DFT results

Compound	Space group	System	Functional	Longest distance from Te to its first shell of neighbours [Å]	Strain normal to the (001) plane [%]
Ag₅Te₂Se	C2/c	+1.2% equibiaxial strain in (001)	r2SCAN	3.036	-0.769